DFT (r2SCAN) gives Cs2MnSnCl6 (space group Fm-3m) a density of 3.58 g/cm³, an energy above competing phases of 17 meV/atom and a cohesive energy of 3.36 eV/atom.
r2SCAN+rVV10 predicts that Mn2PtAl2 (space group C2/m) has a density of 8.44 g/cm³, a cohesive energy of 4.64 eV/atom and a states at Fermi level of 0.432 per eV per atom.